| Formula | Space group | measured | Functional | Static dielectric constant |
|---|---|---|---|---|
| SnV3O8 (tin vanadium oxide) | Cm | - | r2SCAN+U and HSE06 | 23.4 |
| LuSeF | P-6m2 | - | PBEsol | 18.2 |
| Sc3TiO6 | P-1 | - | PBEsol+U | 15.3 |
| tin disulfide | R-3m | SnS2 (P-3m1): static permittivity 6.2 (along c, infrared reflectivity) | r2SCAN and r2SCAN+rVV10 | 11.1 |